DFT results

DFT-HSE06 run on V4O3F5 in Cm finished: magnitude of the largest V magnetic moment within atomic spheres = 1.89 μB, magnitude of the largest O magnetic moment within atomic spheres = 0.14 μB
DFT-HSE06 run on Tl3AgMn2Cl8 in P-3m1 finished: magnitude of the largest Mn magnetic moment within atomic spheres = 4.28 μB
DFT-HSE06 run on NaTlCu2F8 in I422 finished: magnitude of the largest Cu magnetic moment within atomic spheres = 0.81 μB
DFT-HSE06 run on YPd3O6 in Cmmm finished: magnitude of the largest Pd magnetic moment within atomic spheres = 0.30 μB
DFT-HSE06 run on Yb2RhIrO6 in C2/m finished: magnitude of the largest Yb magnetic moment within atomic spheres = 0.98 μB
DFT-HSE06 run on LiBiCuO3 in P-1 finished: magnitude of the largest Cu magnetic moment within atomic spheres = 0.70 μB
DFT-HSE06 run on AgV(SO4)2 in C2/m finished: magnitude of the largest V magnetic moment within atomic spheres = 1.57 μB
DFT-HSE06 run on AgZnRuF6 in P-31c finished: magnitude of the largest Ru magnetic moment within atomic spheres = 0.67 μB
DFT-HSE06 run on K2RhCl2F4 in I4/mmm finished: magnitude of the largest Rh magnetic moment within atomic spheres = 0.64 μB
DFT-HSE06 run on Ni3(PO4)2 in P21/c finished: magnitude of the largest Ni magnetic moment within atomic spheres = 1.72 μB
DFT-HSE06 run on Na3Zn2PtO6 in C2/m finished: magnitude of the largest Pt magnetic moment within atomic spheres = 0.34 μB, magnitude of the largest O magnetic moment within atomic spheres = 0.11 μB
DFT-HSE06 run on CsNiFeF6 in Imma finished: magnitude of the largest Fe magnetic moment within atomic spheres = 4.11 μB, magnitude of the largest Ni magnetic moment within atomic spheres = 1.75 μB, magnitude of the largest F magnetic moment within atomic spheres = 0.14 μB
DFT-HSE06 run on Cs2Tl3OsO6 in C2/m finished: magnitude of the largest Os magnetic moment within atomic spheres = 0.41 μB
DFT-HSE06 run on CrAmO4 in I41/amd finished: magnitude of the largest Am magnetic moment within atomic spheres = 5.42 μB, magnitude of the largest Cr magnetic moment within atomic spheres = 0.88 μB
DFT-HSE06 run on YbIrF6 in Fm-3m finished: magnitude of the largest Yb magnetic moment within atomic spheres = 0.99 μB
DFT-HSE06 run on RbFeTeO6 in P312 finished: magnitude of the largest Fe magnetic moment within atomic spheres = 2.74 μB